Computed values

[GGA-PBE] WAg (Cmme): cell volume (Z = 4) = 135.8 Å³, volume per atom = 16.97 Å³
[GGA-PBE] L10 NiFe (P4/mmm): cell volume = 22.60 Å³, number of formula units Z = 1
[r²SCAN] AlIn2ScN4 (R-3m): cell volume (hexagonal axes) = 270.8 Å³, number of formula units Z = 3
[r²SCAN] NbCa3O5 (P2_1/c): cell volume = 952.6 Å³, number of formula units Z = 8
[r2SCAN+rVV10] AlZnAsSe (P-3m1): cell volume = 184.9 Å³, number of atoms in the cell = 8, volume per atom = 23.11 Å³
[r2SCAN+U] TiLu3O6 (R-3): cell volume (hexagonal axes, Z = 6) = 787.2 Å³
[r²SCAN] In3Mg (Pm-3m): cell volume = 97.28 Å³, number of atoms in the cell = 4, volume per atom = 24.32 Å³
[r²SCAN] BaMg10Al2 (Fmmm): cell volume = 1242 Å³, number of formula units Z = 4